Computed values

| crystal | symmetry | system | functional | coefficient of the T-linear term in the electronic heat capacity [mJ/(mol K²)] |
|---|---|---|---|---|
| Hf2VSe6 | R-3 | - | PBEsol+DMFT | 53.217 |
| Zr2TiWN4 | C2/m | - | PBEsol+DMFT | 5.000 |
| hexagonal titanium monoarsenide (TiAs) | No. 187 | (0001) in-plane biaxial strain of -3%, no out-of-plane cell relaxation | PBEsol+DMFT | 9.682 |
| hexagonal MoCr2AlC2 | No. 194 | - | PBEsol+DMFT | 26.922 |
| tetragonal IrNi3Cu3 | No. 107 | - | PBEsol+DMFT | 62.258 |
| orthorhombic NiSi2P3 | No. 44 | uniaxial strain ε = +3% along [001] | PBEsol+DMFT | 3.642 |
| B2 TaMo | - | - | PBEsol+DMFT | 2.744 |
| tetragonal BaV4O6 | No. 123 | - | PBEsol+DMFT | 35.46 |